B6N2P2SbAs (P1, #1) / HSE12s / calculated band gap 1.38 eV
Re3WNb2Ta2 (Pn-3m, #224) / r²SCAN / volume 16.4 Å³ per atom